La6RhO12 in R-3 / r²SCAN / vibrational entropy (50 K): 36 J/(mol K) / vibrational entropy (100 K): 127 J/(mol K) / vibrational entropy (200 K): 314 J/(mol K) / vibrational entropy (298 K): 460 J/(mol K) / vibrational entropy (600 K): 762 J/(mol K) / vibrational entropy (1000 K): 998 J/(mol K)
V12Zn3Ga in Pmmm / r²SCAN / cohesive energy: 4.03 eV/atom / states at Fermi level: 1.00 per eV per atom / unenhanced Sommerfeld coefficient: 37.6 mJ/(mol K²) / density: 6.65 g/cm³